Simulation summary

orthorhombic AsRu5Ta2 (space group Pbam), substitutional Nb impurity at the Ta site, 1 of 8 replaced by r²SCAN -> lattice parameter a 5.422 Å, unit-cell parameter b 10.62 Å, lattice parameter c 4.040 Å, ⟨d⟩ from the doped site to its 12 NNs 2.771 Å, ΔV_atom/V_atom 0.012 %
tetragonal Au12GaIn3 (space group P4/mmm) by r²SCAN -> occupation n_4s per Ga atom 1.5, band center ε_4s − EF of occupied Ga states -6.47 eV, occupation n_4p per Ga atom 2.4, band center ε_4p − EF of occupied Ga states -4.27 eV